First-principles data

r2SCAN run on PS₂Sc₄ in No. 63 finished: single-crystal elastic constant C11 = 180 GPa, single-crystal elastic constant C12 = 68.5 GPa, single-crystal elastic constant C13 = 62.5 GPa, single-crystal elastic constant C22 = 159 GPa, single-crystal elastic constant C23 = 74.5 GPa, single-crystal elastic constant C33 = 157 GPa
r2SCAN run on CoMgZn in No. 74 finished: single-crystal elastic constant C44 = 65.0 GPa, single-crystal elastic constant C55 = 59.4 GPa, single-crystal elastic constant C66 = 42.2 GPa
HSE06 run on As₂BaGaLi in No. 12 finished: calculated minimum vertical gap between the valence and conduction bands = 0.83 eV, calculated fundamental gap including spin–orbit effects = 0.77 eV
PBEsol+DMFT run on Cu₂O₄Y in No. 88, (001) biaxial strain, ε = +1.5% finished: long-time d-shell moment in the paramagnet (maximum over sites) = 0.330 μB, instantaneous d-shell moment (maximum over sites) = 0.864 μB, effective mass enhancement = 2.151
HSE06 run on AlMnO₅Pa in No. 15 finished: calculated E_gap = 3.3 eV
r2SCAN run on LaY5Au6 in Cmmm finished: ρ × λ (worst axis) = 16.1 ×10⁻¹⁶ Ω m²
r2SCAN run on Ba2ZrWO6 in Fm-3m finished: theoretical density = 7.62 g/cm³, energy relative to competing phases = 80 meV/atom, E_coh = 6.56 eV atom⁻¹, total density of states (TDOS) at E_F = 0.23 per eV per atom
HSE06 run on Cu₃F₂S₂ in No. 14 finished: magnitude of the largest Cu magnetic moment within atomic spheres = 0.65 μB
r2SCANh run on HfO₁₆Ti₇ in No. 1 finished: net magnetic moment μ = 0.0 μB per atom
DD-r2SCANH run on BaAu2SiTe3Se in P1, +1.6% uniaxial strain along [100] finished: calculated smallest valence-to-conduction band gap at the same k-point = 1.758 eV
HSE06 run on SrMgSi in Pnma, (100) surface, ending in Sr over Mg, from the bulk band edges finished: surface IP = 1.9 eV
r2SCAN run on lanthanum oxyselenide (La₂O₂Se) in No. 164 (remark: without LO-TO splitting) finished: highest-frequency Γ mode without LO–TO splitting = 390 cm⁻¹